Computed values

DFT-r2SCAN run on AuAg in Pmma finished: electrons per atom (filled shells, Ag 4d) = 9.9, band centre from the Fermi level (filled shells, Ag 4d) = -4.58 eV, electrons per atom (filled shells, Au 5d) = 9.8, band centre from the Fermi level (filled shells, Au 5d) = -4.28 eV
DFT-r2SCAN run on Mg3HfRh4 in P4/mmm finished: mean Bader basin volume (Mg) = 5.2 Å³, mean Bader basin volume (Hf) = 12.7 Å³, mean Bader basin volume (Rh) = 23.5 Å³